Simulation summary

PBE run on ZrIrSi (Pnma) finished: bulk modulus = 203 GPa
r2SCAN run on B2 Ge1 O6 Ra1 (R-3, #148) finished: formation energy = -2.54 eV per atom
r2SCAN+rVV10 run on MgMn4Se5 (I-4) finished: largest altermagnetic splitting = 0.24 eV, mean altermagnetic splitting = 0.071 eV, lead of the best altermagnetic order over the best other = 2.9 meV per magnetic atom
r2SCAN, for one domain at 0 K run on vaterite calcium carbonate (Ama2 model) finished: size of the longitudinal piezoelectric coefficient d along c = 13.7 pC/N
r2SCAN run on Al1 Co2 Si1 (Fm-3m, #225) finished: shear modulus = 122.6 GPa, Young's modulus = 311 GPa
r2SCAN+rVV10 run on Cu1 S3 Sc1 Sr1 (Cmcm, #63) finished: formation energy = -1.89 eV per atom
r2SCAN run on Br1 Ga2 Li1 S2 (P3m1, #156) finished: exfoliation energy = 15.1 meV/Å²
PBE run on Cr1 S2 Se2 W1 (P3m1, #156), N_S (next to 3 Cr), on 1 of 8 sublattice sites (remark: doubtful) finished: net spin moment of the cell = 1 μB, largest spin moment on one atom = 0.929 μB
HSE06@PBE run on calcium sulfide (CaS) (Fm-3m, #225), with the lattice vectors of SrS finished: calculated smallest direct gap = 4.297 eV [experiment: unstrained CaS (NaCl type, Fm-3m): smallest direct gap 5.34 eV (single crystal, 2 K, direct gap at X point)]
r2SCAN run on B2 Os2 Ti1 W1 (P-62m, #189), spin polarisation off finished: formation energy = -0.57 eV per atom
PBEsol run on aluminum arsenide (AlAs), at 0.5 GPa finished: calculated smallest direct gap = 1.948 eV [experiment: AlAs (F-43m) at ambient pressure: smallest direct gap 3.02 eV (298 K, at zone centre)]
PET-OMat-S (machine-learned potential) run on In2 P1 Sb1 (R3m, #160) finished: formation energy = -0.12 eV per atom
r2SCAN run on Ac1 As1 O4 (I4₁/a, #88) finished: formation energy = -2.62 eV per atom
r2SCAN run on Co2 Li1 S4 V1 (Fmm2, #42) finished: density = 3.21 g/cm³, energy above competing phases = 64 meV/atom, cohesive energy = 4.31 eV/atom
PBEsol run on 2H-gallium phosphide finished: lowest optical phonon at the zone centre (negative if imaginary) = 74.13 cm⁻¹
MACE-MPA-0 (machine-learned potential) run on C2 Hf1 Ta1 (P4/mmm, #123) finished: elastic constant C44 = 211.6 GPa, Poisson's ratio (Hill average) = 0.216, longitudinal speed of sound in a polycrystal = 6.863 km/s, transverse speed of sound in a polycrystal = 4.132 km/s, elastic Debye temperature = 597.7 K